Calculated properties

Ti2Fe2RhIrAl2 (space group P-4m2) by r2SCAN → formation energy from the elements -0.8 eV atom⁻¹
AuNaTe (space group P63/mmc) by r²SCAN+rVV10 → formation energy from the elements -0.6 eV atom⁻¹